First-principles data

Within r2SCAN+rVV10, CsSb in P212121 is found to have a field gradient Vzz at Sb of -43.99 10²¹ V/m², an asymmetry η of the gradient at Sb of 0.51 and a frequency of ¹²¹Sb's highest NQR line of 165.5 MHz.